Calculated properties

ZrVS4 (space group P-3m1, No. 164)
functional: DFT-HSE06
remark: another spin order may be lower
total spin moment: 1.01 μB/formula unit